BaMo2O2(P2O7)2 in No. 14, at a temperature of 300 K by r²SCAN+U => ω at 50% κph accumulation (100 nm grains) 87 cm^-1
MgFeF5 in No. 14, at a temperature of 300 K by r²SCAN+U => ω at 50% κph accumulation (100 nm grains) 69 cm^-1, ω at 90% κph accumulation (100 nm grains) 305 cm^-1
Y3AgO6 in No. 2, at a temperature of 300 K by DFT (r2SCAN) => ω at 50% κph accumulation (100 nm grains) 97 cm^-1, ω at 90% κph accumulation (100 nm grains) 256 cm^-1
Zn3CoO4 in No. 31, at a temperature of 300 K by r²SCAN+U => ω at 50% κph accumulation (100 nm grains) 104 cm^-1, ω at 90% κph accumulation (100 nm grains) 194 cm^-1
K2SiAs2 in No. 72, at a temperature of 600 K by r²SCAN+rVV10 => ω at 50% κph accumulation (100 nm grains) 45 cm^-1, ω at 90% κph accumulation (100 nm grains) 326 cm^-1
CsRbCa2Bi2 in P4mm, at 600 K by r²SCAN+rVV10 => ω at 50% κph accumulation (100 nm grains) 34 cm^-1, ω at 90% κph accumulation (100 nm grains) 175 cm^-1
Ni2Mn3O8 in No. 12, at a temperature of 300 K by r²SCAN+U => ω at 50% κph accumulation (100 nm grains) 117 cm^-1, ω at 90% κph accumulation (100 nm grains) 285 cm^-1
CoPtIrO6 in No. 163, at a temperature of 300 K by r²SCAN+U => ω at 50% κph accumulation (100 nm grains) 91 cm^-1, ω at 90% κph accumulation (100 nm grains) 210 cm^-1